DFT results

| compound | space group | case | theory | surface energy σ [J/m²] |
|---|---|---|---|---|
| HP3-silicon disulfide(111) slab | - | - | DFT-r2SCAN | 0.7 |
| Ni₇PdSi₈(11-2) slab | P-1, #2 | no spin | DFT-r2SCAN | 1.7 |